DFT results

formula	symmetry	theory	total spin moment [μB per formula unit]
orthorhombic SrMgCu	Pnma	PBE	0.00
tetragonal TiNiAl₂	I4/mmm	PBEsol	0.00
trigonal Pb₃TeI₄	P3̄m1	r2SCAN+rVV10	0.00
rhombohedral Mg₅Ta₃N₈	R3̄m	r2SCAN	0.00